Calculated properties

Within DFT-r2SCAN, Ca₂CuAl intermetallic (space group #38) is found to have an elastic constant C44 of 25.7 GPa, an elastic constant C55 of 12.5 GPa and an elastic constant C66 of 22.4 GPa.

As₃Ca₂Mn₂PRh₂ (space group #5) was studied in DFT-r2SCAN, where its mean P–neighbor distance (5 nearest neighbors) equals 2.371 Å and its mean As–neighbor distance (5 nearest neighbors) equals 2.463 Å.

Within DFT-r2SCAN, ordered Sc₀.₂₅Ga₀.₇₅N (space group #8) is found to have an energy above the ground-state hull of 135 meV/atom, an E_coh of 4.86 eV atom⁻¹ and a ρ_calc of 5.31 g/cm3.

BaCuAgSb2 (space group I-4m2) was studied in r2SCAN+rVV10, where its ⟨V_Bader⟩(Ba) equals 27.4 Å3, its ⟨V_Bader⟩(Cu) equals 17.6 Å3, its ⟨V_Bader⟩(Ag) equals 21.7 Å3 and its ⟨V_Bader⟩(Sb) equals 30.6 Å3.

Pd9CoSn2 (space group P4/mmm) was studied in SevenNet-0 (machine-learned potential), where its E_f equals -0.3 eV atom⁻¹.

PtAgBi₂ intermetallic (space group #164) was studied in the RPA on the bulk modulus (on r2SCAN's orbitals), where its B_RPA equals 85.5 GPa.

Within LDA (VWN), iridium boride (IrB₂) (space group #59) (at a pressure of 20 GPa) is found to have an electronic density of states near the Fermi level (within about 0.2 eV) of 0.256 states/eV per atom.

A Va_Nb⁰ center in fergusonite LaNbO₄ (space group #15) (Nb-rich conditions) was studied in DFT-r2SCAN, where its formation energy of the unrelaxed defect equals 18.64 eV and its change in total magnetic moment equals 1 μB.

Within DFT-r2SCAN, the 119Sn Mössbauer effect in TaNb₆Sn intermetallic (space group #200) is found to have a Sn Mössbauer isomer shift with respect to CaSnO₃ or SnO₂ of 1.45 mm/s and a tin quadrupole splitting Δ of 0.00 mm/s.

magnesium rhodium selenide (MgRh₂Se₄) (space group #227) was studied in DFT-r2SCAN, where its energy above the ground-state hull equals 32 meV/atom, its E_coh equals 4.00 eV atom⁻¹ and its ρ_calc equals 6.06 g/cm3.

Ag₂Au₈Sn intermetallic (space group #12) was studied in DFT-r2SCAN, where its perceptual lightness L* equals 89, its redness (a*) equals 1, its b* value equals 16 and its C* (CIELAB color) equals 16.

Within DFT-r2SCAN, thallium silver palladium oxide (Tl₂Ag₂PdO₆) (space group #12) is found to have a Pd–O nearest-neighbor distance of 1.99 Å, an Ag–O nearest-neighbor distance of 2.10 Å and a Tl–O nearest-neighbor distance of 2.25 Å.